When LaPt2Sn2 (P63/mmc) is calculated with DFT (r2SCAN), the unit cell volume (10 atoms) is 241.4 Å³.

When Mg3ZnSe4 (I-42m) is calculated with DFT (PBEsol), the unit cell volume is 402.9 Å³ and the number of formula units Z is 2.

When half-Heusler TiPtSn (F4̄3m) is calculated with PET-OMat (a learned potential that was trained on PBE), at its own relaxed structure and not DFT's, the unit cell volume is 241.9 Å³ and the number of atoms in the cell is 12.

When Ga2AlAsSe3 (Cm) is calculated with DFT (PBEsol), the unit cell volume (Z = 2) is 336.6 Å³.

We ran Vashishta (force field) on silica (SiO₂) (Pna2₁) and found that its unit cell volume is 169.2 Å³, its number of formula units Z is 4 and its volume per atom is 14.10 Å³.

When Fr2K5O2Cl3 (I4/mmm) is calculated with r2SCAN+rVV10, the unit cell volume (24 atoms) is 721.7 Å³.

We ran BEEF-vdW on BaNiO3 (P63mc) and found that its unit cell volume (10 atoms) is 138.7 Å³ and its volume per atom is 13.87 Å³.

We ran MACE-MPA-0 (machine-learned potential) on Ta4Nb3WIr2 (Amm2) and found that its unit cell volume is 342.6 Å³ and its number of atoms in the cell is 20.

We ran vdW-DF2 on zinc metasilicate (ZnSiO₃) (C2/m) and found that its unit cell volume (20 atoms) is 206.9 Å³ and its volume per atom is 10.34 Å³.

We ran DFT (r2SCAN) on ordered NbPdSi₀.₂₅Ge₀.₇₅ (Pm) and found that its unit cell volume (12 atoms) is 188.0 Å³.

When ordered In₀.₅Al₀.₅N (P3m1) is calculated with DFT (PBEsol), the unit cell volume (4 atoms) is 51.45 Å³.

We ran DFT (PBE) on alpha-PbO2-type zinc fluoride and found that its unit cell volume (12 atoms) is 144.5 Å³ and its volume per atom is 12.04 Å³.